Calculations on CoNi2Si6 [Immm] with PET-OMat-S (machine-learned potential) yield a unit cell volume (18 atoms) of 234.8 Å³ and a volume per atom of 13.04 Å³.
With OFR2, we obtain for orthorhombic Ag7Ga [Fmmm, No. 69] a unit cell volume (32 atoms) of 531.7 Å³.
With DFT (r2SCAN), we obtain for rhombohedral K2Eu(CO3)2 [R-3m, No. 166] a unit cell volume (hexagonal axes, 33 atoms) of 489.1 Å³ and a volume per atom of 14.82 Å³.
With BEEF-vdW, we obtain for cubic GdRh2 [Fd-3m, No. 227] a unit cell volume of 443.0 Å³ and a number of formula units Z of 8.
Calculations on wurtzite ZnO [P63mc] with DFT (PBE) yield a unit cell volume (Z = 2) of 49.61 Å³ and a volume per atom of 12.40 Å³.
Calculations on tetragonal CsTl2NbSe4 [I-42m, No. 121] with TPSS yield a unit cell volume of 564.1 Å³ and a number of atoms in the cell of 16.
With DFT (PBEsol), we obtain for orthorhombic Ir3Cd3AlAs [Pmm2, No. 25] a unit cell volume of 138.6 Å³, a number of atoms in the cell of 8 and a volume per atom of 17.32 Å³.
Calculations on LiLuO2 [Pnma] with DFT (r2SCAN) yield a unit cell volume (16 atoms) of 186.6 Å³.